When W3Ti [#225] is calculated with r²SCAN, the volume of the unit cell (Z = 4) is 252.3 Å³. When PdZn6Co [#123] is calculated with r²SCAN, the volume of the unit cell is 105.6 Å³, the number of formula units Z is 1 and the volume per atom is 13.20 Å³. We ran PET-OMat-S+D3(BJ) (machine-learned potential) on AlIn3As4 [#215] and found that its volume of the unit cell is 215.8 Å³, its number of formula units Z is 1 and its volume per atom is 26.98 Å³. We ran PBEsol on cubic SrVO3 [Pm-3m] (remark: doubtful) and found that its volume of the unit cell (Z = 1) is 55.93 Å³ and its volume per atom is 11.19 Å³. When SnZn2Zr2 [#65] is calculated with r2SCAN+rVV10+SOC, the volume of the unit cell is 186.2 Å³, the number of formula units Z is 2 and the volume per atom is 18.62 Å³. We ran PBEsol on Nb2SiC [P63/mmc] and found that its volume of the unit cell (8 atoms) is 108.9 Å³. When AgGdTe2 [#113] is calculated with HSE06, the volume of the unit cell (8 atoms) is 244.6 Å³. We ran PBEsol on VZr2As2 [#129] and found that its volume of the unit cell is 174.3 Å³, its number of atoms in the cell is 10 and its volume per atom is 17.43 Å³. When B2NAs [#115] is calculated with GFN1-xTB (tight binding), the volume of the unit cell is 38.25 Å³, the number of atoms in the cell is 4 and the volume per atom is 9.563 Å³. When LiRbSiO3 [#9] is calculated with r²SCAN, the volume of the unit cell is 330.0 Å³, the number of atoms in the cell is 24 and the volume per atom is 13.75 Å³. We ran r²SCAN on ScRu2 [P63/mmc] and found that its volume of the unit cell (12 atoms) is 194.4 Å³. When GeSc2Se2Te2 [Imm2] is calculated with PBEsol, the volume of the unit cell (Z = 2) is 360.5 Å³.